Computed values

HSE06+D3 run on C₁₂H₁₀Cl₂HgN₂O₄ (P1̄), -4.5% (001) biaxial strain, out-of-plane dimension fixed finished: mean nearest-neighbour distance = 1.258 Å, minimum distance from Hg to its nearest neighbors = 2.435 Å, maximum first-shell Hg–neighbour separation r_max = 2.832 Å
SevenNet-l3i5 (machine-learned potential) run on Ge2Sn4Se5Te (P3m1), -0.5% biaxial strain in the (11-20) plane finished: lowest Γ-point phonon frequency excluding acoustic modes (imaginary reported as negative) = 24.21 cm⁻¹
DFT-LDA run on MoP₂ (C2/m) finished: density of states within about 0.2 eV of the Fermi energy = 0.251 states/eV per atom
r²SCAN run on KOsOF₄ (C2/m) finished: energy above the convex hull = 0.0 meV per atom, cohesive energy (E_coh) = 4.43 eV atom⁻¹, mass density = 5.36 g/cm3, E_form (SOC) = -2.241 eV atom⁻¹